DFT results

formula	symmetry	functional	result
BaIrPtO<sub>6</sub>	P312, trigonal	r²SCAN	volume of the conventional unit cell 138.8 Å³; number of formula units Z 1
TiW3B4	Pmm2	GAM	volume of the conventional unit cell 80.04 Å³; number of formula units Z 1; volume per atom 10.01 Å³
TiCu2	Cmcm	HSE06	volume of the conventional unit cell 159.4 Å³; number of atoms in the cell 12
Sr<sub>3</sub>MgIrO<sub>6</sub>	R-3c, rhombohedral	r²SCAN	volume of the conventional unit cell (hexagonal axes, 66 atoms) 893.6 Å³; volume per atom 13.54 Å³
NaAgIn<sub>2</sub>Se<sub>3</sub>Te	P1, triclinic	PBEsol	volume of the conventional unit cell (8 atoms) 238.9 Å³
Ba<sub>2</sub>GeSb<sub>4</sub>S<sub>10</sub>	P4<sub>2</sub>/mbc, tetragonal	r2SCAN+rVV10	volume of the conventional unit cell 1763 Å³; number of formula units Z 4; volume per atom 25.92 Å³
W<sub>2</sub>MoAl	P4<sub>2</sub>/mmc, tetragonal	PBEsol	volume of the conventional unit cell 120.7 Å³; number of formula units Z 2
Cu4Zn2Si2Se5S3	P1	HSE06	volume of the conventional unit cell (16 atoms) 324.6 Å³
Nb<sub>5</sub>P<sub>6</sub>	P6<sub>3</sub>/mcm, hexagonal	PET-OMat-S (machine-learned potential)	volume of the conventional unit cell 378.8 Å³; number of formula units Z 2
Ac<sub>2</sub>NiCrO<sub>6</sub>	C2/m, monoclinic	r2SCAN+U	volume of the conventional unit cell (40 atoms) 490.4 Å³; volume per atom 12.26 Å³
K2Te	Fm-3m	PET-OMAD-S (machine-learned potential)	volume of the conventional unit cell (12 atoms) 530.0 Å³; volume per atom 44.17 Å³
FePdAl2	P4/mmm	r²SCAN	volume of the conventional unit cell (4 atoms) 50.82 Å³
SbScSeTe<sub>2</sub>	R3m, rhombohedral	r2SCAN+D3(BJ)	volume of the conventional unit cell (hexagonal axes) 431.3 Å³; number of formula units Z 3; volume per atom 28.75 Å³
Au<sub>2</sub>Ag<sub>3</sub>	Immm, orthorhombic	MACE-MPA-0 (machine-learned potential)	volume of the conventional unit cell (Z = 2) 179.8 Å³; volume per atom 17.98 Å³
La<sub>2</sub>RuAlO<sub>6</sub>	Fm-3m, cubic	LDA	volume of the conventional unit cell (Z = 4) 443.8 Å³; volume per atom 11.10 Å³
AlGaN2	Cm	LDA	volume of the conventional unit cell (24 atoms) 256.4 Å³